Simulation summary

compound	symmetry	functional	result
Ca2ClN2	C2/c, #15	HISS	cell volume V (Z = 4) 337.9 Å³
Ba2CaGa2P4	C2/m	DFT-HSE06	unit cell volume (Z = 2) 450.5 Å³
AlBN2	P-4m2, #115	rSCAN	cell volume 32.10 Å³; number of atoms in the cell 4
GaNO6Zn2	P-1, #2	r2SCAN+rVV10	unit cell volume 225.4 Å³; number of formula units Z 2